Computed values

Compound; Symmetry; Method; Result
ZrTiMo; P3m1, trigonal; GGA-PBEsol; "unit cell volume 52.44 Å³; number of formula units Z 1"
BaZn₂AgGa; I4mm, tetragonal; GGA-PBEsol; "unit cell volume 217.8 Å³; number of formula units Z 2; volume per atom 21.78 Å³"
BaGa₂B₂O₇; Cmcm, orthorhombic; MACE-MPA-0 (machine-learned potential); unit cell volume (48 atoms) 623.2 Å³
IrNi₂Ag; R-3m, rhombohedral; r²SCAN; unit cell volume (hexagonal axes, 12 atoms) 158.1 Å³
Sc₅AlN₆; C2/m, monoclinic; GGA-PBEsol; unit cell volume (Z = 2) 258.1 Å³
In3PSb2; I-4m2; WC; "unit cell volume 376.3 Å³; number of formula units Z 2"
TiSb; P6₃/mmc, hexagonal; r²SCAN; "unit cell volume 174.6 Å³; number of formula units Z 4"
MgAgCdSn; F-43m, cubic; PET-OMAD-S (machine-learned potential); "unit cell volume 333.7 Å³; number of formula units Z 4"
Ba₂In₂O₅; I-42m, tetragonal; r²SCAN; "unit cell volume (18 atoms) 312.9 Å³; volume per atom 17.38 Å³"
La3RuGa2Zn3; P-62m; PET-OMat-S (machine-learned potential); unit cell volume (9 atoms) 200.7 Å³
PbZn₂CdSe₂Te₂; Cm, monoclinic; LDA; unit cell volume (16 atoms) 423.7 Å³
vacancy-ordered double perovskite Cs₂ZrBr₆; -; PBEsol+D3(BJ)-ATM; unit cell volume (Z = 4) 1161 Å³
PdSnSb; F-43m, cubic; PET-OMat-S (machine-learned potential); "unit cell volume (Z = 4) 286.2 Å³; volume per atom 23.85 Å³"
Sc3Al; Pm-3m; r²SCAN; unit cell volume (Z = 1) 87.56 Å³
HfTiNbGe; P4mm, tetragonal; MACE-MPA-0 (machine-learned potential); "unit cell volume 71.37 Å³; number of atoms in the cell 4; volume per atom 17.84 Å³"
Cu₂NiO₂; C2/c, monoclinic; r²SCAN; unit cell volume (20 atoms) 247.8 Å³
MgNi₄Ge₆; I-42m, tetragonal; r²SCAN; "unit cell volume 334.8 Å³; number of formula units Z 2"
InAlP₂; I-42d, tetragonal; revPBE+D3; "unit cell volume 357.8 Å³; number of formula units Z 4"
B2 TiFe; -; GGA-PBEsol; "unit cell volume (Z = 1) 24.84 Å³; volume per atom 12.42 Å³"
VSnS₄; Cmmm, orthorhombic; PET-OMat-S (machine-learned potential); "unit cell volume 252.2 Å³; number of atoms in the cell 12"
In3Al5N8; Pm; GGA-PBEsol; unit cell volume (16 atoms) 195.4 Å³
Zr3NiPt2ZnGa2; Amm2; r²SCAN; unit cell volume (Z = 2) 303.5 Å³
rock-salt AgCl; -; PET-OMAD-S+D3(BJ) (machine-learned potential); unit cell volume (Z = 4) 154.6 Å³
ScCl₃; P6₃/m, hexagonal; GGA-PBEsol; "unit cell volume (8 atoms) 217.9 Å³; volume per atom 27.24 Å³"
NaCl; R3m, rhombohedral; LDA; "unit cell volume (hexagonal axes, 54 atoms) 1704 Å³; volume per atom 31.56 Å³"
Cs₃Mg₂PaS₆; C2/m, monoclinic; r2SCAN+rVV10; "unit cell volume 640.1 Å³; number of atoms in the cell 24"
Ti₄FeZn; P4/mmm, tetragonal; MS-PBEl; "unit cell volume 91.00 Å³; number of formula units Z 1"
YPtAs; P6₃/mmc, hexagonal; r2SCAN+rVV10; "unit cell volume 239.3 Å³; number of formula units Z 4"
CuAu-ordered InGaP2; P-4m2; GGA-PBEsol; "unit cell volume 90.58 Å³; number of formula units Z 1"
TaVGe; Pnma, orthorhombic; r²SCAN; "unit cell volume (Z = 4) 181.6 Å³; volume per atom 15.13 Å³"
Pb₄SnS₅; I4/mmm, tetragonal; r2SCANh; unit cell volume (Z = 2) 522.4 Å³
B₄AlNP₄; R3m, rhombohedral; GFN1-xTB (tight binding); "unit cell volume (hexagonal axes) 361.4 Å³; number of formula units Z 3"